Crystal & Space group & Method & Remark & Total magnetic moment [μB per formula unit] \\
\hline
CrRbTeS & Cm, monoclinic & HSE06 hybrid DFT & another spin order may be lower & 3.0 \\
Ag3VS4 & P-43n & r2SCAN+rVV10 & - & 0.00 \\
rhodium trifluoride & R$\bar{3}$c, rhombohedral & r2SCAN meta-GGA & - & 0.00 \\
Pt$_{3}$Gd$_{5}$ & P6$_{3}$/mcm, hexagonal & r2SCAN meta-GGA & - & 38.01 \\
Fe$_{3}$SiO & Cmcm, orthorhombic & HSE06 hybrid DFT & another spin order may be lower & 9.53 \\
Cu$_{7}$Mn$_{2}$P$_{3}$ & P$\bar{3}$c1, trigonal & DFT (PBE) & - & 0.00 \\
ZnMg$_{4}$Se$_{5}$ & R3m, rhombohedral & r2SCAN meta-GGA & - & 0.00 \\
ZnMnO3 & R-3 & HSE06 hybrid DFT & - & 3.0 \\